First-principles data

r2SCAN meta-GGA run on Hf2V3Ge (#194) finished: ħω_p (intraband, unscreened) = 1.53 eV, lowest plasmon excitation energy = 9.02 eV, fraction of incident sunlight absorbed by an opaque specimen = 43 %, luminous transmittance T_lum for a 10 nm thin film = 23 %, mean imaginary dielectric constant ε₂ due to interband transitions at wavelengths of 800 to 2500 nm = 46
r2SCAN + spin-orbit coupling run on CaTiSi2O7 (#5), conduction electrons (remark: The electrons are so heavy that they may hop rather than move in bands, which the calculation assumes) finished: thermopower at 900 K for a doping level of 1e+18 cm⁻³ = -901 μV/K, thermopower at 900 K for a doping level of 1e+19 cm⁻³ = -703 μV/K, thermopower at 900 K for a doping level of 1e+20 cm⁻³ = -505 μV/K, thermopower at 900 K for a doping level of 1e+21 cm⁻³ = -308 μV/K
r2SCAN meta-GGA run on BaSrCu10 (Pmmm) finished: smallest copper–copper separation d_min = 2.48 Å, Sr–Cu nearest-neighbor distance = 3.03 Å, Ba–Cu nearest-neighbor distance = 3.09 Å
r2SCAN+U+rVV10 run on CuCl2·2H2O (#53) finished: unsigned quadrupole coupling constant (QCC) of O = 10.4 MHz, highest ν_NQR(O) = 3.01 MHz, electric field gradient Vzz at H = 3.61 ×10²¹ V/m², EFG asymmetry (H) = 0.16, unsigned quadrupole coupling constant (QCC) of H = 0.249 MHz, highest ν_NQR(H) = 0.197 MHz
r2SCAN+rVV10 with HSE06 band edges run on stannite Cu2CdSiTe4, Cu-on-Si antisite, growth conditions giving the lowest defect formation energy finished: formation energy in the -2 charge state with the Fermi level at the valence band maximum = 2.28 eV, formation energy in the -3 charge state with the Fermi level at the valence band maximum = 3.66 eV
DFT-LDA run on NaLiC2N2 (#26) (remark: doubtful) finished: electron effective mass = 5.49 m₀
DFT (PBEsol) run on CN (#58), +1% axial strain along [010] at fixed cross-section finished: lowest optical-branch frequency at the BZ center (negative for an imaginary mode) = 290.9 cm⁻¹
r2SCAN+rVV10 run on C8H6CrO4 (#2) finished: energy above hull (E_hull) = 424 meV/atom, crystal binding energy relative to isolated atoms = 5.13 eV atom⁻¹, ρ = 1.75 g/cm^3